Simulation summary

Crystal & Space group & Case & Theory & Remark & Formation energy [eV atom⁻¹] \\
\hline
Tm2Mn3Ge5 (thulium manganese germanide) & P4/mnc & - & r2SCAN meta-GGA & - & -0.47 \\
La6Sb3Se2S & C2/m & - & r2SCAN+rVV10 & - & -1.92 \\
V-Ni-Ir compound VNi2Ir8 & C2/m & - & r2SCAN meta-GGA & - & -0.16 \\
Hf3B4 (hafnium boride) & Immm & - & r2SCAN meta-GGA & - & -0.91 \\
In4NP2As & Pmm2 & - & HSE06 hybrid DFT & - & -0.14 \\
Ta-Fe-Ga compound Ta3Fe4Ga & R-3m & - & r2SCAN meta-GGA & - & -0.10 \\
GeSe3 & P-1 & - & r2SCAN+rVV10 & - & -0.15 \\
Ba2Cu2HfS5 (barium copper hafnium sulfide) & C2/m & - & WC & doubtful: it includes the strain energy of another functional's geometry & -1.59 \\
Nb2S (niobium sulfide) & C2/m & - & r2SCAN meta-GGA & - & -0.78 \\
Cu3Au-type Ir3Zr & - & - & r2SCAN meta-GGA & - & -0.80 \\
AuGe3Te4 & Imm2 & - & r2SCAN+rVV10 & - & -0.01 \\
TbWB4 & Pbam & - & r2SCAN meta-GGA & - & -0.65 \\
Sc2O (scandium oxide) & P63mc & - & DFT (PBEsol) & - & -2.03 \\
La-Y-Pt-Ga compound LaYPt4Ga4 & P4/nmm & 2 + 2 superlattice & DFT (PBEsol) & - & -0.97 \\
Hf-Co-Ga compound Hf3Co2Ga3 & P-62m & - & r2SCAN meta-GGA & - & -0.49 \\
PbFeO4B & Pnma & - & r2SCAN+U+rVV10 & - & -1.98 \\
La-Ru compound La2Ru & R-3m & no spin & r2SCAN meta-GGA & - & -0.26 \\
Li2LaGdF8 (lithium lanthanum gadolinium fluoride) & I-4 & - & r2SCAN meta-GGA & - & -4.00 \\
Cs2Ce2ZrSe6 & C2/m & - & r2SCAN+rVV10 & - & -1.89 \\
indium phosphite & P63/m & - & r2SCAN meta-GGA & - & -1.79 \\
La2Pd4GaSn & P-3m1 & - & r2SCAN meta-GGA & - & -0.86 \\
CsScSnS4 (cesium scandium tin sulfide) & P-1 & - & HSEsol & - & -1.38 \\
Sr4MgSe5 (strontium magnesium selenide) & R-3m & - & revTPSS & doubtful: it includes the strain energy of another functional's geometry & -1.99 \\
Zr3Pb2N2 (zirconium lead nitride) & P-3m1 & - & r2SCAN meta-GGA & - & -1.12 \\